At the r²SCAN with spin–orbit coupling level, PbSnTe2 (No. 166) (remark: The undoped crystal's own electrons and holes change the coefficient by 10 μV/K or more up to 10¹⁸ per cm³ at 300 K, up to 10¹⁹ at 600 K and up to 10²⁰ at 900 K, and the second set's often at heavier doping and lower temperature too. Those values hang on the gap, and on giving electrons and holes the same relaxation time. r2SCAN usually makes a gap too narrow. HSE06 gives these bands a gap of 0.06 eV) shows a undoped Seebeck coefficient (300 K) of 14 μV/K, a undoped Seebeck coefficient (600 K) of 34 μV/K and a undoped Seebeck coefficient (900 K) of 37 μV/K.
At the r²SCAN with spin–orbit coupling level, Pb2Se5 (No. 1) (remark: The undoped crystal's own electrons and holes change the coefficient by 10 μV/K or more up to 10¹⁸ per cm³ at 300 K, up to 10¹⁹ at 600 K and up to 10²⁰ at 900 K, and the second set's often at heavier doping and lower temperature too. Those values, of which some even have their sign reversed, hang on the gap, and on giving electrons and holes the same relaxation time. r2SCAN usually makes a gap too narrow. HSE06 gives these bands a gap of 0.59 eV) shows a undoped Seebeck coefficient (best conducting, 300 K) of -360 μV/K, a undoped Seebeck coefficient (best conducting, 600 K) of -270 μV/K, a undoped Seebeck coefficient (best conducting, 900 K) of -225 μV/K, a undoped Seebeck coefficient (second, 300 K) of 318 μV/K, a undoped Seebeck coefficient (second, 600 K) of 94 μV/K and a undoped Seebeck coefficient (second, 900 K) of 155 μV/K.